{"compound": "hexagonal VScB4", "space_group": "P6/mmm", "method": "r2SCAN", "mean Bader charge (Sc) [e]": 1.49, "mean Bader charge (V) [e]": 1.37, "mean Bader charge (B) [e]": -0.72}